Simulation summary

monoclinic ZrO2 (P21/c), La on Zr's site next to Ti on Zr's site / HSE06 (remark: the host may rearrange around La_Zr–Ti_Zr(+2); shallow levels aren't counted) / maximum stable defect charge q 2 e
wurtzite AlN (P63mc), Mg on Al's site next to Sc on Al's site / HSE06 (remark: shallow levels aren't counted) / maximum stable defect charge q 0 e / lowest stable q -1 e